Simulation summary

r²SCAN run on Lu3As2Se (space group Immm, No. 71) finished: root-mean-square Fermi velocity = 8.61 10⁵ m/s, plasma frequency along a = 4.21 eV, plasma frequency along b = 4.67 eV, plasma frequency along c = 4.48 eV
r²SCAN run on AgCd3 (space group P-6m2, No. 187) finished: root-mean-square Fermi velocity = 13.71 10⁵ m/s, plasma frequency along a = 7.77 eV, plasma frequency along b = 7.77 eV, plasma frequency along c = 7.72 eV
r²SCAN run on Sc3As2S (space group P-3m1, No. 164) finished: root-mean-square Fermi velocity = 6.87 10⁵ m/s, plasma frequency along a = 4.34 eV, plasma frequency along b = 4.34 eV, plasma frequency along c = 4.11 eV
r²SCAN run on Al2Si (space group P63/mmc) finished: root-mean-square Fermi velocity = 13.17 10⁵ m/s, plasma frequency along a = 10.10 eV, plasma frequency along b = 10.10 eV, plasma frequency along c = 10.30 eV
r²SCAN run on ordered W0.75Mo0.25 (space group Fm-3m, No. 225) finished: root-mean-square Fermi velocity = 8.75 10⁵ m/s
r²SCAN run on Zr2SnC MAX phase finished: root-mean-square Fermi velocity = 6.62 10⁵ m/s
r²SCAN run on SrBi3O7 (space group Pnma, No. 62) finished: root-mean-square Fermi velocity = 2.19 10⁵ m/s, plasma frequency along a = 0.28 eV, plasma frequency along b = 1.91 eV, plasma frequency along c = 1.49 eV